r2SCAN+rVV10 run on TiRb₂TeO₆ in R3 finished: atomic volume = 15.7 Å^3/atom